{"formula": "ordered AlSb₀.₅As₀.₅", "sg": "Cmmm, no. 65", "case": "superlattice with 1/1 periodicity", "xc": "HSE06", "Sb–neighbour distance averaged over the 4 closest atoms [angstrom]": 2.657}